CsTbZnSe3 (space group Cmcm) by r2SCAN+rVV10 (remark: 4f levels left out) -> E_above_hull 0.0 meV per atom, density ρ 5.54 g/cc; vs experimental value: density 5.493 g/cm³ (orthorhombic, 153 K, X-ray density)
tetragonal ScPb2TaO6 (space group P4/mbm, #127), -1% uniaxial strain along [100] by DFT-PBEsol -> strain energy 0.965 meV per atom, σ_uniaxial (tensile > 0) -2.167 GPa
cubic Ti6Al2C (space group Fm-3m, #225) by DFT-PBEsol -> DOS near E_F (about ±0.2 eV) 1.258 states/eV per atom, electron spin polarization in an energy window around E_F -29.43 %, maximum site-projected spin moment 0.211 μ_B
Ag3MnBr8 (space group C2/m) by r2SCAN+U+rVV10 -> formation enthalpy -0.5 eV atom⁻¹
tetragonal MgHgSi2As4 (space group I-4, #82) by r2SCAN + SOC (remark: The undoped crystal's own electrons and holes change the coefficient by 10 μV/K or more up to 10¹⁸ per cm³ at 900 K, and the second set's often at heavier doping and lower temperature too. Those values hang on the gap, and on giving electrons and holes the same relaxation time. r2SCAN usually makes a gap too narrow. HSE06 gives these bands a gap of 1.46 eV) -> intrinsic charge-carrier density (n_i, 600 K) 4.2e+14 cm^-3, intrinsic charge-carrier density (n_i, 900 K) 4.3e+16 cm^-3
rhombohedral Tl2PbMo2O8 (space group R-3m, #166) by DFT (r2SCAN) (remark: elastically unstable) -> density ρ 6.81 g/cc
monoclinic C6H12CaMnO12 (space group C2/c, #15) by r2SCAN+U+rVV10 -> ⟨μ_spin(Mn)⟩ including induced moments 5 μ_B
SmCu2O4 (space group C2/c) by hybrid DFT (HSE06) (remark: 4f levels left out) -> calculated E_g^dir 1.89 eV